{"formula": "AgCd2BSe4", "sg": "I-4", "xc": "DFT (r2SCAN)", "unit cell volume [Å³]": 382.2, "number of formula units Z": 2, "volume per atom [Å³]": 23.88}
{"formula": "Bi2TiAlO6", "sg": "P4/mmm", "xc": "MACE-MPA-0 (machine-learned potential)", "unit cell volume (Z = 1) [Å³]": 117.6, "volume per atom [Å³]": 11.76}
{"formula": "InAl2Ga2Sb5", "sg": "Cc", "xc": "DFT (r2SCAN)", "unit cell volume [Å³]": 1212, "number of atoms in the cell": 40}
{"formula": "HgAl2SnO6", "sg": "R-3", "xc": "SCAN+rVV10", "unit cell volume (hexagonal axes, 30 atoms) [Å³]": 374.5, "volume per atom [Å³]": 12.48}
{"formula": "CuTa2O6", "sg": "P-1", "xc": "PET-OMat-S (machine-learned potential)", "remark": "doubtful: the cells may differ in a second way, such as a distortion that only some of them made, so their differences needn't come from the stated change", "unit cell volume (9 atoms) [Å³]": 115.8}
{"formula": "Gd2CN2O2", "sg": "P-3m1", "xc": "DFT (PBEsol)", "unit cell volume (7 atoms) [Å³]": 99.72}
{"formula": "Al3GaC3", "sg": "Pm", "xc": "DFT (r2SCAN)", "unit cell volume [Å³]": 162.9, "number of atoms in the cell": 14}
{"formula": "zincblende CdSe", "xc": "DFT (PBEsol)", "unit cell volume (8 atoms) [Å³]": 224.0}
{"formula": "Co5Ge2Si3", "sg": "P4/mmm", "xc": "SevenNet-0 (machine-learned potential)", "unit cell volume [Å³]": 114.6, "number of formula units Z": 1}
{"formula": "YbBO3", "sg": "R-3c", "xc": "DFT (PBEsol)", "unit cell volume (hexagonal axes) [Å³]": 333.4, "number of formula units Z": 6}
{"formula": "Ba8Ga8O19", "sg": "C2/m", "xc": "DFT (r2SCAN)", "unit cell volume [Å³]": 1041, "number of formula units Z": 2}
{"formula": "FeSO4", "sg": "Pnma", "xc": "r2SCAN+U", "unit cell volume (Z = 4) [Å³]": 286.1}